{"formula": "Au6In2SbSn", "sg": "P-6m2", "xc": "r²SCAN", "unit cell volume (10 atoms) [Å³]": 220.1, "volume per atom [Å³]": 22.01}
{"formula": "BrClS2", "sg": "P1", "xc": "r²SCAN+rVV10", "unit cell volume [Å³]": 237.1, "number of formula units Z": 2, "volume per atom [Å³]": 29.64}
{"formula": "Cu3Mg2Si4Sr2Zn", "sg": "Cm", "xc": "PET-OMat-S (machine-learned potential)", "unit cell volume (Z = 2) [Å³]": 453.2}
{"formula": "In4AsSb3", "sg": "Pmm2", "xc": "PBEsol", "unit cell volume [Å³]": 263.8, "number of formula units Z": 1}